Within r2SCAN meta-GGA, orthorhombic YPtCd2 (No. 62) is found to have a unit cell volume (Z = 4) of 350.2 Å³.
Within SevenNet-0 (machine-learned potential), PtCoO2 delafossite is found to have a volume of the conventional unit cell (hexagonal axes) of 126.8 Å³, a number of formula units Z of 3 and a volume per atom of 10.57 Å³.
cubic LaCrCl6 (No. 225) was studied in optPBE-vdW, where its unit cell volume equals 1080 Å³ and its number of formula units Z equals 4.
Within r2SCAN meta-GGA, LiPd3Ge2O6 (C2/m) is found to have a unit cell volume (24 atoms) of 259.2 Å³.
SrCaRh4Sn4 (Cmmm) was studied in HSE06 hybrid DFT, where its volume of the conventional unit cell equals 440.4 Å³, its number of formula units Z equals 2 and its volume per atom equals 22.02 Å³.
orthorhombic PbSn2Se3 (No. 71) was studied in r2SCAN meta-GGA, where its cell volume (12 atoms) equals 335.6 Å³.
monoclinic RhCo2Cu2Al5 (No. 12) was studied in DFT (PBEsol), where its cell volume (20 atoms) equals 265.7 Å³ and its volume per atom equals 13.29 Å³.
Within PBE+D3(BJ), tellurium-I is found to have a unit cell volume (3 atoms) of 96.22 Å³.
Within MACE-MPA-0 (machine-learned potential), tetragonal YPd2Ge2 (No. 139) is found to have a volume of the conventional unit cell (10 atoms) of 184.5 Å³ and a volume per atom of 18.45 Å³.
Within HSE06 hybrid DFT, Li2NbPO6 (R-3) is found to have a cell volume V (hexagonal axes) of 263.3 Å³ and a number of formula units Z of 3.
monoclinic Al4PN3 (No. 8) was studied in r2SCAN+D4, where its unit cell volume (Z = 2) equals 199.3 Å³.
Within DFT-LDA, tetragonal TiNb4Al (No. 123) is found to have a unit cell volume (6 atoms) of 99.78 Å³.
monoclinic Ba3Pd4Ge2 (No. 12) was studied in r2SCAN meta-GGA, where its unit cell volume (Z = 2) equals 451.3 Å³ and its volume per atom equals 25.07 Å³.
Within r2SCAN meta-GGA, BaCuSi2P3 (P21/m) is found to have a cell volume V (14 atoms) of 306.0 Å³.
tetragonal HfIr2Cu (No. 123) was studied in r2SCAN meta-GGA, where its cell volume V (4 atoms) equals 59.42 Å³ and its volume per atom equals 14.85 Å³.
Within PBE+D3(BJ), trigonal In5GaTe2Se4 (No. 156) is found to have a cell volume V (Z = 1) of 363.1 Å³.